When K2COS2·2H2O (space group P1) is calculated with derived from G₀W₀@HSE06, the Eg(G0W0) − Eg(HSE06) is 1.98 eV.